Calculated properties

compound & symmetry & theory & result \\
\hline
MnSe & R-3m & DFT-LDA & conventional cell volume (hexagonal axes, Z = 3) 108.4 Å³ \\
GaB2N2P & No. 44 & DFT (PBEsol) & conventional cell volume 170.9 Å³; number of atoms in the cell 12 \\